Computed values

crystal	symmetry	system	theory	remark	result	observed
Co1 Cs6 O5 Zn1	#8	-	r²SCAN+U+rVV10	-	convex hull distance ΔE_hull 8 meV atom⁻¹; D_calc 5.15 g/cm^3	-
Li2LaPuSe4	P2/m	-	r²SCAN+rVV10	-	average net Bader charge per Li atom 0.91 e; average net Bader charge per La atom 1.82 e; average net Bader charge per Pu atom 1.72 e; average net Bader charge per Se atom -1.34 e	-
Ge1 Sn2 Te3	#71	-	r²SCAN+rVV10	-	L* (CIELAB colour) 89; a* (CIELAB colour) 4; CIE b* -3; CIELAB chroma C* 5	-
Au1 Fe2 V2	#127	-	r²SCAN	-	calculated VBM–CBM gap 0.00 eV	-
Ba3CuRu2O9	C2/m	-	r²SCAN	-	second-order elastic constant C11 226 GPa; second-order elastic constant C12 93.3 GPa; second-order elastic constant C13 80.6 GPa; second-order elastic constant C22 287 GPa; second-order elastic constant C23 89.8 GPa; second-order elastic constant C33 270 GPa	-
As1 Ca2 O12 W2 Y1	#88	-	r²SCAN shifted to the HSE06 gap	-	real part of the refractive index at 589 nm with the electric field perpendicular to c 2.02; refractive index nc at 589 nm 1.95	refractive index 1.87 (paraniite-(Y), single crystal, at 589 nm, in the basal plane), refractive index 1.92 (paraniite-(Y), single crystal, at 589 nm, along c)
Cu1 Sb2 Sc6	#189	-	r²SCAN	-	N(EF) with SOC 0.67 per eV per atom	-
Cd2 S1 Te3 Zn2	#6	-	r²SCAN	-	frequency of the lowest Γ-point optical mode (negative values denote imaginary frequencies) 24.79 cm-1	-
Cu2FeSnS4 (copper iron tin sulfide)	#111	(0 0 1) slab, terminated by half a layer of Cu, with 2 S beneath	r²SCAN	-	outward displacement of the outermost Cu atoms relative to the slab centre -1.09 Å	-
Ga8SbAs7	F-43m	As on Sb's site, in the growth that favours it most	r²SCAN with HSE06 band edges	Its formation energy is below zero at every Fermi level, so either the crystal takes up this defect in bulk, or a competing phase that would limit it isn't listed	formation energy E_f of the defect with charge 0 for a Fermi level at the top of the valence band -0.36 eV	-
AlAsO4 (aluminium arsenate)	#4	-	r²SCAN	-	electron DOS effective mass 0.55 m_0; effective density of states in the conduction band at 300 K 1e+19 cm^-3; energy separation between the two lowest conduction bands 1.48 eV; effective hole mass 3.8 m_0; valence band DOS mass 7.7 m_0; effective density of states in the valence band at 300 K 5.4e+20 cm^-3	-
Mn3CrTe6	P-31c	-	r²SCAN with spin-orbit coupling, self-consistent	-	K (self-consistent r2SCAN+SOC) 1.15 MJ/m³; self-consistent r2SCAN magnetic anisotropy energy per magnetic atom 0.474 meV	-
a-Si0.54B0.46O0.904N0.578	-	-	r²SCAN with HSE06's shift	a learned potential made the glass	calculated optical band gap Eg from the Tauc plot 5.135 eV; index of refraction (n) for 633 nm light 1.656	-
O12 P4 Rb1 Tm1	#14	missing Tm atom (v_Tm)	r²SCAN with HSE06 band edges	further charges may be stable	no-phonon line energy for electron trapping by the defect in charge state -2 3.71 eV; dFC (electron capture, initial charge state -2) 1.55 eV; mean phonon energy ħω for electron capture at q = -2 89 meV; classical barrier for nonradiative electron capture in the -2 charge state 0.75 eV; emission peak energy for radiative electron capture in charge state -2 2.16 eV; emission FWHM at 300 K for electron capture in charge state -2 0.90 eV	-
sulvanite-type Cu3TaS4	P-43m	Ti on Ta's site, in the growth that favours it most	r²SCAN with HSE06 band edges	further charges may be stable	formation energy E_f of the defect with charge 0 for a Fermi level at the top of the valence band 0.82 eV; formation energy E_f of the defect with charge -1 for a Fermi level at the top of the valence band 1.14 eV	-
Ti2NbVO8	P2/m	+1% biaxial strain in the (001) plane	r²SCAN	-	maximum site-projected spin moment 1.729 μB; E(ε) − E(0) 1.123 meV atom⁻¹; average of the two in-plane principal stresses (tension taken as positive) 2.282 GPa	-